First-principles data

According to r2SCAN+rVV10, LaCCl (C2/m, monoclinic) has a G-modulus of 17 GPa and a Young's modulus (Y) of 43 GPa.

According to r2SCAN, Zr<sub>4</sub>C<sub>3</sub>O (Cmmm, orthorhombic) has a G-modulus of 164 GPa, a Young's modulus (Y) of 396 GPa, a Poisson ratio of 0.21, a crystal density of 6.75 g/cc, a bulk modulus B of 227 GPa and an elastic anisotropy (universal index) of 0.03.

According to r2SCAN, Ga<sub>4</sub>Ti<sub>2</sub>Tb (I4/mmm, tetragonal) has a G-modulus of 60.6 GPa, a Young's modulus (Y) of 152 GPa, a Poisson ratio of 0.25, a crystal density of 7.15 g/cc, a bulk modulus B of 101 GPa and an elastic anisotropy (universal index) of 0.48.

At the r2SCAN level, Rh<sub>2</sub>SrP<sub>4</sub> (I4/mmm, tetragonal) shows a G-modulus of 54.8 GPa, a Young's modulus (Y) of 143 GPa, a Poisson ratio of 0.31, a crystal density of 5.39 g/cc, a bulk modulus B of 125 GPa and an elastic anisotropy (universal index) of 0.30.